First-principles data

1. Mg2Sn2S3Se (R-3m, no. 166): GGA-PBEsol volume of the conventional unit cell (hexagonal axes) 511.2 Å³, number of formula units Z 3
2. YInSi2O7 (C2): GGA-PBE volume of the conventional unit cell 282.5 Å³, number of formula units Z 2